Calculated properties

We ran r2SCAN+rVV10 on an InSe(0001) [P-6m2]/LaVO4(010) junction and found that its work of interfacial separation is 0.277 J m-2, its shortest interatomic distance across the interface is 2.94 Å and its interface dipole barrier is -0.0720 eV.
We ran a dielectric-dependent hybrid + SOC on the interface of SrHfO3 with KNbO3 grown on KNbO3(001) and found that its valence band offset of SrHfO3 with respect to KNbO3 is -0.375 eV, its calculated energy gap of SrHfO3 is 6.318 eV and its calculated energy gap of KNbO3 is 2.889 eV.
We ran r²SCAN on SrMnCuAs2 (space group I-4m2) (remark: metallic, and in good metals electrons carry most of the heat) and found that its K/G is 2.30, its longitudinal sound velocity is 4.05 km/s, its shear wave velocity is 2.13 km/s, its average sound speed v_avg is 2.38 km/s, its T_Debye is 258 K and its minimum lattice thermal conductivity is 0.62 W m⁻¹ K⁻¹.
We ran r²SCAN on a neutral Cu interstitial in CaCu8As4 (space group I4/m) (26-atom cell, from the pure elements) and found that its formation energy is 0.95 eV.